{"formula": "tetragonal ScSbSe", "sg": "P4/nmm, tetragonal", "xc": "r2SCAN", "conventional cell volume (Z = 2) [Å³]": 146.2, "volume per atom [Å³]": 24.36}
{"formula": "monoclinic V3CrP4", "sg": "Pm, monoclinic", "xc": "PBEsol", "conventional cell volume (Z = 1) [Å³]": 101.0}
{"formula": "Li2Ti2RhIrGa2", "sg": "P-4m2", "xc": "r2SCAN", "conventional cell volume (Z = 1) [Å³]": 111.6}
{"formula": "orthorhombic InMgSbTe", "sg": "Pmn2_1, orthorhombic", "xc": "r2SCAN", "conventional cell volume [Å³]": 277.2, "number of formula units Z": 2, "volume per atom [Å³]": 34.65}
{"formula": "Li3HoBr6", "sg": "C2/m", "xc": "r2SCAN+rVV10", "conventional cell volume (20 atoms) [Å³]": 506.2, "volume per atom [Å³]": 25.31}
{"formula": "KNa2BP2", "sg": "C2/m", "xc": "r2SCANh", "conventional cell volume [Å³]": 304.8, "number of atoms in the cell": 12}
{"formula": "tetragonal TaCuLi2Te4", "sg": "P-42m, tetragonal", "xc": "r2SCAN", "conventional cell volume [Å³]": 261.3, "number of atoms in the cell": 8}
{"formula": "monoclinic Re3Nd2B6", "sg": "C2/c, monoclinic", "xc": "r2SCAN", "conventional cell volume (Z = 4) [Å³]": 547.8}